Simulation summary

Within GGA-PBEsol, Ca₂Zn₂SiGa in No. 187 is found to have a resistivity times mean free path, ρλ (in the basal plane) of 18.39 10⁻¹⁶ Ω m², a resistivity times mean free path, ρλ (along c) of 13.11 10⁻¹⁶ Ω m², a Poisson's ratio (Hill average) of 0.188, a longitudinal speed of sound in a polycrystal of 5.180 km/s, a transverse speed of sound in a polycrystal of 3.212 km/s and an elastic Debye temperature of 386.1 K.